Calculations on Zr₄Pt₂In₅ intermetallic (P2/m, monoclinic) with r2SCAN meta-GGA yield a stiffness coefficient c11 of 169 GPa, a stiffness coefficient c12 of 55.4 GPa, a stiffness coefficient c13 of 73.0 GPa, a stiffness coefficient c22 of 119 GPa, a stiffness coefficient c23 of 95.0 GPa and a stiffness coefficient c33 of 192 GPa.

With r²SCAN+U, we obtain for tantalum molybdenum oxide (TaMoO₄) (I4₁md, tetragonal) a stiffness coefficient c11 of 582 GPa, a stiffness coefficient c12 of 44.6 GPa, a stiffness coefficient c13 of 183 GPa, a stiffness coefficient c33 of 263 GPa, a stiffness coefficient c44 of 90.6 GPa and a stiffness coefficient c66 of 39.5 GPa.

With r²SCAN+rVV10, we obtain for telluronevskite (Bi₃TeSe₂) a stiffness coefficient c11 of 78.2 GPa, a stiffness coefficient c12 of 24.9 GPa, a stiffness coefficient c13 of 22.8 GPa, a stiffness coefficient c33 of 35.9 GPa, a stiffness coefficient c44 of 19.7 GPa and a stiffness coefficient c14 of 10.9 GPa.

With r2SCAN meta-GGA, we obtain for Nb₂NiCu intermetallic (P4/mmm, tetragonal) a stiffness coefficient c11 of 217 GPa, a stiffness coefficient c12 of 205 GPa, a stiffness coefficient c13 of 144 GPa, a stiffness coefficient c33 of 283 GPa, a stiffness coefficient c44 of 109 GPa and a stiffness coefficient c66 of 78.4 GPa.

Calculations on ZrRhPtZn (I-4m2) with r2SCAN meta-GGA yield a stiffness coefficient c11 of 239 GPa, a stiffness coefficient c12 of 165 GPa, a stiffness coefficient c13 of 162 GPa, a stiffness coefficient c33 of 274 GPa, a stiffness coefficient c44 of 86.3 GPa and a stiffness coefficient c66 of 122 GPa.

With r2SCAN meta-GGA, we obtain for yttrium magnesium sulfide (Y₂MgS₃) (P-3m1, trigonal) a stiffness coefficient c11 of 143 GPa, a stiffness coefficient c12 of 49.1 GPa, a stiffness coefficient c13 of 67.2 GPa, a stiffness coefficient c33 of 140 GPa, a stiffness coefficient c44 of 62.4 GPa and a stiffness coefficient c14 of 13.9 GPa.

With r2SCAN meta-GGA, we obtain for ZnGa2Se2S2 (P1) a stiffness coefficient c11 of 69.2 GPa, a stiffness coefficient c12 of 33.0 GPa, a stiffness coefficient c13 of 37.2 GPa, a stiffness coefficient c22 of 70.9 GPa, a stiffness coefficient c23 of 37.5 GPa and a stiffness coefficient c33 of 76.5 GPa.

Calculations on copper niobium selenide (CuNb₃Se₆) (P6₃/mcm, hexagonal) with r2SCAN meta-GGA yield a stiffness coefficient c11 of 162 GPa, a stiffness coefficient c12 of 59.3 GPa, a stiffness coefficient c13 of 31.4 GPa, a stiffness coefficient c33 of 94.5 GPa and a stiffness coefficient c44 of 24.0 GPa.

Calculations on CaMg₂Rh intermetallic (Pnma, orthorhombic) with r2SCAN meta-GGA yield a stiffness coefficient c11 of 94.0 GPa, a stiffness coefficient c12 of 49.0 GPa, a stiffness coefficient c13 of 35.9 GPa, a stiffness coefficient c22 of 81.6 GPa, a stiffness coefficient c23 of 45.0 GPa and a stiffness coefficient c33 of 78.1 GPa.

Calculations on Mg₄Rh₂CuAu intermetallic (R-3m, rhombohedral) with r2SCAN meta-GGA (remark: elastically unstable) yield a stiffness coefficient c11 of 179 GPa, a stiffness coefficient c12 of 85.9 GPa, a stiffness coefficient c13 of 57.6 GPa, a stiffness coefficient c33 of 207 GPa, a stiffness coefficient c44 of 17.2 GPa and a stiffness coefficient c14 of -41.1 GPa.

Calculations on barium calcium lanthanum sulfide (Ba₂CaLaS₄) (P2/m, monoclinic) with r²SCAN+rVV10 yield a stiffness coefficient c44 of 48.2 GPa, a stiffness coefficient c55 of 47.0 GPa, a stiffness coefficient c66 of 34.0 GPa, a stiffness coefficient c15 of -16.6 GPa, a stiffness coefficient c25 of 16.8 GPa and a stiffness coefficient c35 of 0.0 GPa.

Calculations on MgP2O6 (C2/c) with r2SCAN meta-GGA yield a stiffness coefficient c46 of -5.0 GPa.

With r2SCAN meta-GGA, we obtain for Ca₃LaNi₈ intermetallic (R3m, rhombohedral) a stiffness coefficient c11 of 157 GPa, a stiffness coefficient c12 of 75.5 GPa, a stiffness coefficient c13 of 70.8 GPa, a stiffness coefficient c33 of 161 GPa, a stiffness coefficient c44 of 33.3 GPa and a stiffness coefficient c14 of -8.1 GPa.

With r2SCAN meta-GGA, we obtain for CrIr₈ intermetallic (I4/mmm, tetragonal) a stiffness coefficient c11 of 668 GPa, a stiffness coefficient c12 of 133 GPa, a stiffness coefficient c13 of 230 GPa, a stiffness coefficient c33 of 571 GPa, a stiffness coefficient c44 of 271 GPa and a stiffness coefficient c66 of 180 GPa.

Calculations on Ge1 Ni4 Si3 Y2 (P-4m2, tetragonal) with r2SCAN meta-GGA yield a stiffness coefficient c11 of 249 GPa, a stiffness coefficient c12 of 65.2 GPa, a stiffness coefficient c13 of 116 GPa, a stiffness coefficient c33 of 222 GPa, a stiffness coefficient c44 of 87.3 GPa and a stiffness coefficient c66 of 52.1 GPa.

Calculations on barium tungsten oxide (Ba₃WO₆) (C2/m, monoclinic) with r2SCAN meta-GGA yield a stiffness coefficient c44 of 38.9 GPa, a stiffness coefficient c55 of 45.1 GPa, a stiffness coefficient c66 of 9.5 GPa, a stiffness coefficient c15 of 8.3 GPa, a stiffness coefficient c25 of -11.4 GPa and a stiffness coefficient c35 of -20.2 GPa.

With r²SCAN+rVV10, we obtain for C13H7CdNO5 (P-1) a stiffness coefficient c45 of -12.1 GPa, a stiffness coefficient c46 of 16.4 GPa and a stiffness coefficient c56 of -11.2 GPa.

With r2SCAN meta-GGA, we obtain for MnNi₉Ga₂ intermetallic (P4/mmm, tetragonal) a stiffness coefficient c11 of 266 GPa, a stiffness coefficient c12 of 161 GPa, a stiffness coefficient c13 of 160 GPa, a stiffness coefficient c33 of 260 GPa, a stiffness coefficient c44 of 133 GPa and a stiffness coefficient c66 of 136 GPa.

With r²SCAN+rVV10 and r²SCAN, we obtain for In4 S4 Si1 (Cc, monoclinic) a stiffness coefficient c46 of 4.2 GPa.

Calculations on orthorhombic AgGaS₂ with r2SCAN meta-GGA yield a stiffness coefficient c44 of 21.0 GPa, a stiffness coefficient c55 of 17.5 GPa and a stiffness coefficient c66 of 19.0 GPa.

Calculations on calcium tantalum oxide (Ca₄Ta₂O₉) (P2₁/c, monoclinic) with r2SCAN meta-GGA yield a stiffness coefficient c44 of 75.7 GPa, a stiffness coefficient c55 of 84.2 GPa, a stiffness coefficient c66 of 70.1 GPa, a stiffness coefficient c15 of 0.2 GPa, a stiffness coefficient c25 of 9.1 GPa and a stiffness coefficient c35 of 5.6 GPa.

With r2SCAN meta-GGA, we obtain for Br7 Cu7 P12 S9 (P6₃mc, hexagonal) a stiffness coefficient c11 of 53.1 GPa, a stiffness coefficient c12 of 23.1 GPa, a stiffness coefficient c13 of 14.8 GPa, a stiffness coefficient c33 of 29.5 GPa and a stiffness coefficient c44 of 10.9 GPa.

With r2SCAN meta-GGA, we obtain for orthorhombic perovskite NaTaO₃ (Pnma, orthorhombic) a stiffness coefficient c11 of 269 GPa, a stiffness coefficient c12 of 75.3 GPa, a stiffness coefficient c13 of 86.1 GPa, a stiffness coefficient c22 of 309 GPa, a stiffness coefficient c23 of 32.6 GPa and a stiffness coefficient c33 of 250 GPa.

With r²SCAN+rVV10, we obtain for Ba2InGaS5 (Cmc21) a stiffness coefficient c44 of 19.3 GPa, a stiffness coefficient c55 of 35.6 GPa and a stiffness coefficient c66 of 29.8 GPa.